Calculated properties

Within G0W0 from r²SCAN, monoclinic SrNb₂O₆ is found to have a G₀W₀ conduction-band complexity factor of 1.5, a G0W0 electron effective mass along the lightest direction of 0.98 m0, a G0W0 electron effective mass along the heaviest direction of 5.41 m0, an assured Fermi surface complexity factor for electrons from G0W0 of 1.5 and an assured DOS mass md* for electrons from G₀W₀ of 2.17 m0.